[r2SCAN+rVV10] Cs2CuCrS4 in C2/c: volume of the unit cell (32 atoms) = 883.5 Å³, volume per atom = 27.61 Å³
[PBEsol] Ca4Al2Ge2AsP in No. 6: volume of the unit cell = 236.6 Å³, number of formula units Z = 1
[PET-OMat-S (machine-learned potential)] Sr2NiF6 in No. 164: volume of the unit cell (9 atoms) = 118.4 Å³
[PET-OMAD-S+D3(BJ) (machine-learned potential)] elpasolite CLYC: volume of the unit cell (40 atoms) = 1053 Å³
[SCAN] simple cubic Ge in Pm-3m: volume of the unit cell = 19.08 Å³, number of atoms in the cell = 1
[HSE06] Li2MgHfSe4 in P2/m: volume of the unit cell = 162.0 Å³, number of atoms in the cell = 8
[AM05] tenorite (cupric oxide): volume of the unit cell = 85.92 Å³, number of formula units Z = 4
[HISS+SOC] Nb2Al3 in P4/m: volume of the unit cell (10 atoms) = 161.6 Å³, volume per atom = 16.16 Å³
[HSE06] Cu3TaS4 in I-42m: volume of the unit cell (Z = 2) = 308.2 Å³, volume per atom = 19.26 Å³
[HSE06] Al2TaN3O in No. 71: volume of the unit cell = 166.9 Å³, number of formula units Z = 2
[PBEsol] Ti2CrN3 in No. 12: volume of the unit cell (24 atoms) = 214.7 Å³
[PBEsol] WNi2 in No. 63: volume of the unit cell (Z = 4) = 143.9 Å³, volume per atom = 11.99 Å³